First-principles data

According to HSE, cadmium metastannate (R3c) has a conventional cell volume (hexagonal axes, Z = 6) of 370.3 Å³ and a volume per atom of 12.34 Å³.

At the optB88-vdW level, t-tellurium shows a conventional cell volume (3 atoms) of 102.9 Å³.

According to r²SCAN, K₃AgNiO₃ (I4mm) has a conventional cell volume of 322.2 Å³ and a number of formula units Z of 2.

At the GGA-PBEsol level, CaLa5Au6 (Immm) shows a conventional cell volume (Z = 2) of 608.0 Å³ and a volume per atom of 25.33 Å³.

At the PET-MAD-S 1.6 (machine-learned potential) level, MgZn₂S₂Se (Imm2) shows a conventional cell volume of 259.2 Å³ and a number of atoms in the cell of 12.

At the SevenNet-0 (machine-learned potential) level, Pb₂CGe (Fmm2) shows a conventional cell volume (Z = 4) of 462.7 Å³.

According to GGA-PBEsol, Zr2AlC MAX phase (P63/mmc) has a conventional cell volume of 136.0 Å³, a number of formula units Z of 2 and a volume per atom of 17.01 Å³.

According to r²SCAN, burnt lime (P4₂/mnm) has a conventional cell volume (8 atoms) of 146.5 Å³.